Task: estimate the DFT-PBEsol result for Au$_2$AgLi$_3$At$_6$ (space group P31m).
Answer: unit cell volume (Z = 1) 424.6 Å³

Q: What does r2SCAN+rVV10 give for Pb$_7$S$_3$Se$_4$ (space group C2/m)?
A: The conventional cell volume is 777.0 Å³, the number of formula units Z is 2 and the volume per atom is 27.75 Å³.

Q: What does DFT-PBE give for Mg$_2$RbCsCl$_6$ (space group P-6m2)?
A: The unit cell volume (10 atoms) is 291.5 Å³ and the volume per atom is 29.15 Å³.

Task: estimate the DFT-PBE result for AlGa$_3$P$_3$Sb (space group Cm).
Answer: volume of the conventional unit cell (16 atoms) 367.4 Å³ and volume per atom 22.97 Å³

Task: estimate the LAK result for ScPt2Au (space group P4/mmm).
Answer: volume of the unit cell (4 atoms) 68.38 Å³

Q: What does DFT (r2SCAN) give for BaPbZr2O6 (space group P4/mmm) (remark: doubtful)?
A: The volume of the conventional unit cell (Z = 1) is 146.3 Å³.

Task: estimate the HSE03 result for Fe$_2$O$_3$ (space group R-3c).
Answer: volume of the conventional unit cell (hexagonal axes, 30 atoms) 260.8 Å³

Q: What does r2SCAN+rVV10 give for SnAg$_2$Se$_3$ (space group Cc)?
A: The unit-cell volume (Z = 4) is 619.7 Å³.

Q: What does hybrid DFT (HSE06) give for Zn$_3$MgO$_4$ (space group Pmn2$_1$)?
A: The conventional cell volume is 190.6 Å³ and the number of atoms in the cell is 16.

Q: What does DFT (LDA) give for Zn$_2$AgSc (space group Fm-3m)?
A: The volume of the unit cell (Z = 4) is 242.8 Å³.

Q: What does r2SCAN+rVV10 give for BaSi (space group Cmcm)?
A: The unit cell volume is 248.6 Å³ and the number of formula units Z is 4.

Q: What does DFT-PBE give for OsZr$_3$ (space group Fm-3m)?
A: The unit-cell volume (16 atoms) is 311.8 Å³ and the volume per atom is 19.49 Å³.